## tetragonal Nb3IrCr2O12 (I4_1md, no. 109)
r2SCAN+U results
bulk modulus B0: 233 GPa

## rhombohedral Ba8SbP3I4 (R-3m, no. 166)
r2SCAN+rVV10 results
mean atomic volume: 41.3 Å3/atom

## InAsS3 (Cmc21), holes
r2SCAN with spin–orbit coupling results
remark: The undoped crystal's own electrons and holes change the coefficient by 10 μV/K or more up to 10¹⁸ per cm³ at 900 K, and the second set's often at heavier doping and lower temperature too. Those values hang on the gap, and on giving electrons and holes the same relaxation time. r2SCAN usually makes a gap too narrow. HSE06 gives these bands a gap of 1.48 eV
thermopower at 600 K for a doping level of 1e+18 cm⁻³: 676 uV/K
thermopower at 600 K for a doping level of 1e+19 cm⁻³: 478 uV/K
thermopower at 600 K for a doping level of 1e+20 cm⁻³: 283 uV/K
thermopower at 600 K for a doping level of 1e+21 cm⁻³: 109 uV/K

## orthorhombic Pd5SrGe2 (Immm, no. 71)
DFT (r2SCAN) results
net magnetization: 0.00 μ_B/atom

## Ag3CdFe3F14 (R-3m)
r2SCAN, by a search for non-collinear orders results
total magnetization from a noncollinear calculation: 0.00 μB per formula unit

## cubic Sr2BaO (Fd-3m, no. 227)
r2SCAN+rVV10 results
distance between the nearest strontium and oxygen atoms: 2.40 angstrom
distance between the nearest barium and strontium atoms: 4.61 angstrom

## tetragonal ordered W0.75Mo0.25 (P4/mmm, no. 123)
PBEsol with spin–orbit coupling results
resistivity temperature coefficient α at 300 K: 0.37 % per K
electrical resistivity at 77 K: 0.74 uOhm cm
electrical resistivity ρ at 300 K of a 8 nm wire oriented along the most favourable of the three axes: 16 uOhm cm
current-weighted carrier mean free path ℓ (300 K): 16 nm
Drude lifetime τD at T = 300 K: 16 fs
κel at 300 K from the Wiedemann–Franz relation: 120 W/(m·K)

## orthorhombic CuLaBaTe2Se (Cmcm, no. 63)
HSE06 with spin–orbit coupling results
σaa/τ at zero doping and T = 600 K: 4e-05 ×10¹⁸ per Ω m s
σaa/τ at zero doping and T = 900 K: 0.0040 ×10¹⁸ per Ω m s
relaxation-time-normalized electrical conductivity of the undoped crystal parallel to the b axis at 600 K: 2.5e-05 ×10¹⁸ per Ω m s
relaxation-time-normalized electrical conductivity of the undoped crystal parallel to the b axis at 900 K: 0.0025 ×10¹⁸ per Ω m s
undoped electrical conductivity over relaxation time along the c axis at 600 K: 1.4e-05 ×10¹⁸ per Ω m s
undoped electrical conductivity over relaxation time along the c axis at 900 K: 0.0014 ×10¹⁸ per Ω m s

## monoclinic Pd3Rh2Ti4 (C2/m, no. 12)
DFT (r2SCAN) results
inverse volume compressibility: 175 GPa

## NaNd2FeO6 (P21/c)
r2SCAN+U results
shear modulus of elasticity: 65 GPa
Young's modulus E: 167 GPa

## monoclinic MgPa2Sb2N2 (C2/m, no. 12)
hybrid DFT (HSE06) results
computed electronic band gap: 0.42 eV

## hexagonal Ir3Nb2Zr3 (P6_3/mcm, no. 193), Ir-193 Mossbauer data
DFT (r2SCAN) results
isomer shift (IS) at the Ir site relative to Ir metal: 2.00 mm/s

## TlFeScCl6 (C2)
hybrid DFT (HSE06) results
maximum absolute local magnetic moment on Fe (atomic-sphere integration): 3.62 μB

## triclinic V2FeS4 (P1, no. 1)
r2SCAN shifted to the HSE06 gap results
zero-frequency electronic refractive index: 3.84
electronic part of the relative permittivity (εel): 14.7
refractive index at a wavelength of 589 nm: 3.58
long-wavelength refractive-index anisotropy: 0.533
Δn(589 nm): 0.666
absorption threshold for vertical transitions at α = 1 μm⁻¹: 1.30 eV

## hexagonal AlPtU (P-62m, no. 189), V(Pt)^{×} (next to 6 Al and 3 U), 27-atom cell, from the pure elements
DFT (r2SCAN) results
remark: doubtful: it includes the strain energy of another functional's geometry
formation enthalpy: 3.83 eV

## K2CdNp3O12 (P-1)
r2SCAN+U results
energy above hull (E_hull): 100 meV per atom
mass per unit volume: 5.35 g cm⁻³

## La4MgSi3O13 (P63), at 300 K
DFT (r2SCAN) results
third-order force as a percentage of the second-order force for classical thermal displacements: 14
percentage contribution of four-phonon processes to the scattering of heat-carrying phonons: 8
percentage of lattice thermal conductivity from wave-like tunnelling: 34

## Mn2Fe2Co2GaAl (P-4m2)
DFT (r2SCAN) results
Vzz at the Ga nucleus: 0.23 ×10²¹ V/m²
Ga-site field-gradient asymmetry parameter: 0.00
abs(CQ) for Ga: 0.957 MHz
highest nuclear quadrupole resonance frequency of gallium: 0.479 MHz
Vzz at the Al nucleus: -0.07 ×10²¹ V/m²
Al-site field-gradient asymmetry parameter: 0.00

## trigonal Th2CF2 (P-3m1, no. 164)
hybrid DFT (HSE06) results
computed E_gap with SO coupling: 0.00 eV

## triclinic RuLa3Ca (P1, no. 1), Ru-99 Mossbauer data
DFT (r2SCAN) results
⟨δ⟩ relative to Ru metal: 0.24 mm/s

## hexagonal HgKSb (P6_3/mmc, no. 194), holes
r2SCAN with spin–orbit coupling results
remark: The undoped crystal's own electrons and holes change the coefficient by 10 μV/K or more up to 10¹⁸ per cm³ at 300 K, up to 10²⁰ at 600 K and up to 10²⁰ at 900 K, and the second set's often at heavier doping and lower temperature too. Those values, of which some even have their sign reversed, hang on the gap, and on giving electrons and holes the same relaxation time. r2SCAN usually makes a gap too narrow. HSE06 gives these bands a gap of 0.29 eV
thermopower at 600 K for a doping level of 1e+18 cm⁻³: -103 uV/K
thermopower at 600 K for a doping level of 1e+19 cm⁻³: 31 uV/K
thermopower at 600 K for a doping level of 1e+20 cm⁻³: 191 uV/K
thermopower at 600 K for a doping level of 1e+21 cm⁻³: 61 uV/K

## tetragonal Ga3Pd4ScLa2 (P-4m2, no. 115)
DFT (r2SCAN) results
plasma frequency ωp: 3.59 eV
√⟨v_F²⟩: 4.00 ×10⁵ m/s
resistivity–mean free path product (ρλ): 16.0 ×10⁻¹⁶ Ω m²
minimum plasma frequency: 1.72 eV
max. plasma freq.: 4.22 eV
ρ0λ along the best axis: 11.6 ×10⁻¹⁶ Ω m²

## monoclinic ThCaTl2Se4 (P2/m, no. 10)
r2SCAN+rVV10 results
energy above hull (E_hull): 18 meV per atom
cohesive energy per atom: 4.52 eV per atom
mass per unit volume: 6.86 g cm⁻³
formation enthalpy with spin-orbit coupling: -1.477 eV per atom

## trigonal SrBPO5 (strontium borophosphate) (P3_121, no. 152), (21-30)-oriented surface, top layer O (out of BO2), then O (out of BO3), SrPO2 (out of Sr2BP2O2), O, SrP (out of SrPO), BO (out of BO2), O, 2 O (out of 3 O), O, BO3, SrBPO2 (out of Sr2BP2O2), O, SrP (out of SrPO) and BO2, from the bulk band edges
DFT (r2SCAN) results
surface ionization energy: 7.40 eV